Calculated properties

formula & symmetry & system & method & remark & result \\
\hline
BaIn$_{2}$Rh & Cmcm & - & r2SCAN & - & mean atoms-in-molecules (AIM) charge on Ba 1.18 e; mean atoms-in-molecules (AIM) charge on Rh -1.08 e; mean atoms-in-molecules (AIM) charge on In -0.05 e \\
Cl$_{6}$PbRb$_{2}$Sn & P2$_{1}$/c & - & r2SCAN+rVV10 & - & energy above hull (E$_{hull}$) 32 meV atom⁻¹; cohesive energy E$_{c}$ 3.33 eV atom⁻¹; mass per unit volume 3.69 g/cm³; SOC-corrected formation energy -1.690 eV atom⁻¹ \\
InRhSm & P$\bar{6}$2m & - & r2SCAN & - & DOS at E$_{F}$ 0.65 per eV per atom \\
Al$_{2}$MgNi$_{2}$ & P4/mbm & - & r2SCAN & - & bare intraband plasma frequency ħω_p 4.87 eV; lowest principal unscreened plasma frequency 4.79 eV; lowest-energy plasmon 16.10 eV; plasmonic figure of merit −ε′/ε″ at 633 nm 0.13; total solar absorptance of an opaque surface 40 %; visible light transmittance of a 10 nm film 24 % \\
CsNaSe & P4/nmm & on the lattice of RbNaSe & GAM & - & calculated VBM–CBM gap 2.1 eV \\
Mn$_{2}$NPt & Pmmn & - & r2SCAN & - & bulk resistivity times mean free path along the axis where the product is largest 32.6 ×10⁻¹⁶ Ω m² \\
BaNpO$_{5}$Rb$_{2}$ & Immm & - & r2SCAN & - & m*$_{DOS}$ (electrons) 7.0 mₑ; effective density of states at the conduction band edge at room temperature 4.6e+20 cm⁻³; splitting between the lowest CB and the next like-spin CB 0.01 eV; valence band DOS mass 26 mₑ; 300 K effective density of valence-band states N$_{V}$ 3.4e+21 cm⁻³; ΔE to next VB (same spin) 0.60 eV \\
AlNb$_{4}$ & Fmmm & - & r2SCAN & - & 4d orbital population per Nb atom (occupied states) 4.3; mean energy of the filled niobium 4d states measured from the Fermi level -1.72 eV; 3p orbital population per Al atom (occupied states) 2.1; mean energy of the filled aluminum 3p states measured from the Fermi level -3.23 eV \\
alpha-cristobalite AlO$_{4}$P & - & - & r2SCAN & - & mean atoms-in-molecules (AIM) charge on Al 2.60 e; mean atoms-in-molecules (AIM) charge on P 3.95 e; mean atoms-in-molecules (AIM) charge on O -1.64 e \\
Ag$_{2}$LaZn$_{4}$ & I4/mmm & - & r2SCAN & - & shear elastic modulus 30.8 GPa; modulus of elasticity in tension 82.4 GPa; Poisson's coefficient ν 0.34; mass per unit volume 8.09 g/cm³; hydrostatic bulk modulus 84.7 GPa; universal anisotropy index A^U 1.5 \\
Ni$_{3}$Y$_{2}$ & Fdd2 & - & r2SCAN & - & absorptive part of the interband relative permittivity at 0.5 eV 82; absorptive part of the interband relative permittivity at 0.75 eV 54; absorptive part of the interband relative permittivity at 1 eV 41; absorptive part of the interband relative permittivity at 1.25 eV 32; absorptive part of the interband relative permittivity at 1.5 eV 27; absorptive part of the interband relative permittivity at 2 eV 21 \\
Ga3PSe3 & Pmn21 & - & r2SCAN+rVV10 & - & mass per unit volume 4.86 g/cm³; E$_{compound}$ − E$_{competing}$ phases 6 meV atom⁻¹; cohesive energy E$_{c}$ 3.60 eV atom⁻¹ \\
CZr$_{3}$ & Immm & - & LDA & - & V/N 18 Å³/atom \\
COS & R3m & - & HSE06+D3 & - & calculated VBM–CBM gap 6.2 eV \\
YPd$_{3}$ contact on Si(110) & - & - & r2SCAN with HSE06 band edges & this method failed its lab check & Schottky barrier Φ$_{n}$ 0.57 eV; Schottky barrier Φ$_{p}$ 0.55 eV \\
CuP$_{10}$ & P$\bar{1}$ & mobile electrons & r2SCAN + spin-orbit coupling & The undoped crystal's own electrons and holes change the coefficient by 10 μV/K or more up to 10¹⁸ per cm³ at 900 K, and the second set's often at heavier doping and lower temperature too. Those values hang on the gap, and on giving electrons and holes the same relaxation time. r2SCAN usually makes a gap too narrow. HSE06 gives these bands a gap of 1.67 eV & Seebeck coefficient α for a doping density of 1e+18/cm³ at 600 K -628 μV K⁻¹; Seebeck coefficient α for a doping density of 1e+19/cm³ at 600 K -430 μV K⁻¹; Seebeck coefficient α for a doping density of 1e+20/cm³ at 600 K -235 μV K⁻¹; Seebeck coefficient α for a doping density of 1e+21/cm³ at 600 K -67 μV K⁻¹ \\
LaMg2Cu2Sn2 & R-3m & - & r2SCAN & - & volume-specific absorption cross-section σ$_{abs}$/V of a small sphere in H₂O (400–700 nm) 11 μm²/μm³; volume-specific absorption cross-section σ$_{abs}$/V of a small sphere in H₂O (700–1350 nm) 5.1 μm²/μm³ \\
hexagonal Li$_{2}$O$_{2}$ & - & - & r2SCAN & - & √⟨u_c²⟩ of Li at 298 K 0.109 angstrom; root-mean-square displacement of lithium perpendicular to the c axis at 298 K 0.105 angstrom; √⟨u_c²⟩ of O at 298 K 0.084 angstrom; root-mean-square displacement of oxygen perpendicular to the c axis at 298 K 0.086 angstrom \\
LuIrAl & P-62m & -1.2% biaxial strain in the (0001) plane & PET-OMAD-S (machine-learned potential) & - & V/N 18 Å³/atom \\
ClInS & P2$_{1}$/c & - & r2SCAN+rVV10 & - & K$_{0}$ 27 GPa \\
C$_{2}$N$_{3}$Sc$_{8}$ & C2/m & - & r2SCAN, quasi-harmonic to first order & - & r2SCAN-calculated average linear thermal expansivity at room temperature 8.0 ppm/K; r²SCAN mean coefficient of linear thermal expansion (CLTE) between 300 and 1000 K 9.4 ppm/K; thermodynamic Gruneisen parameter γ$_{th}$ at room temperature from the r2SCAN meta-GGA 1.29; α$_{V}$ B$_{T}$ (300 K, r²SCAN) 2.88 MPa/K \\
BiCu$_{2}$O$_{4}$ & I4$_{1}$/a & - & r2SCAN+rVV10 & - & ΔH$_{f}$ -1.0 eV atom⁻¹ \\
AsSSc & P4/nmm & (101) facet & r2SCAN & - & electron work function 5.2 eV \\
AsBrCd & P2$_{1}$/m & - & r2SCAN+rVV10 & - & shortest As–As distance 2.49 angstrom; NN Cd–As separation 2.59 angstrom; NN Cd–Br separation 2.64 angstrom \\
BiSb$_{3}$Te$_{6}$ & P2$_{1}$/m & - & r2SCAN+rVV10 & - & elastic stiffness constant C$_{44}$ 3.6 GPa; elastic stiffness constant C$_{55}$ 11.0 GPa; elastic stiffness constant C$_{66}$ 20.0 GPa; elastic stiffness constant C$_{15}$ 4.0 GPa; elastic stiffness constant C$_{25}$ 4.3 GPa; elastic stiffness constant C$_{35}$ -4.3 GPa \\
AlCuRuZn & Pmmm & - & r2SCAN & - & shear elastic modulus 84.6 GPa; modulus of elasticity in tension 219 GPa; Poisson's coefficient ν 0.29; mass per unit volume 8.24 g/cm³; hydrostatic bulk modulus 176 GPa; universal anisotropy index A^U 1.3 \\
MgZnSe2 & Pmn21 & neutral Zn vacancy, Zn-rich & r2SCAN+rVV10 & - & unrelaxed defect formation energy 4.26 eV; Δμ$_{tot}$ 2 μB \\
melt-quenched amorphous Si$_{0.56}$Al$_{0.44}$O$_{1.78}$ & - & - & r2SCAN+rVV10 & a learned potential made the glass & c$_{v}$ (harmonic, 500 K) 0.988 J/(g K); c$_{v}$ (harmonic, 600 K) 1.05 J/(g K) \\
N$_{2}$TeTh$_{2}$ & I4/mmm & - & r2SCAN & - & conduction-band effective mass 0.80 mₑ \\
MoRh$_{3}$Zn$_{2}$ & P4/mmm & - & r2SCAN & - & Mo-site V$_{zz}$ 1.41 ×10²¹ V/m²; electric field gradient asymmetry η at the molybdenum nucleus 0.00; size of the Mo NMR quadrupolar coupling C$_{Q}$ 0.748 MHz; maximum molybdenum nuclear quadrupole resonance (NQR) frequency 0.224 MHz; Zn-site V$_{zz}$ -0.40 ×10²¹ V/m²; electric field gradient asymmetry η at the zinc nucleus 0.00 \\
KSc5S8 & C2/m & - & r2SCAN & - & K-site V$_{zz}$ -1.60 ×10²¹ V/m²; electric field gradient asymmetry η at the potassium nucleus 0.89; size of the K NMR quadrupolar coupling C$_{Q}$ 2.33 MHz; maximum potassium nuclear quadrupole resonance (NQR) frequency 1.31 MHz \\
AgCu$_{7}$ & P4/mmm & - & r2SCAN & - & bare intraband plasma frequency ħω_p 8.76 eV; lowest principal unscreened plasma frequency 8.49 eV; plasmonic figure of merit −ε′/ε″ at 633 nm 1.4; total solar absorptance of an opaque surface 18 %; visible light transmittance of a 10 nm film 40 %; average interband contribution to Im(ε) in the 800–2500 nm range 4.1 \\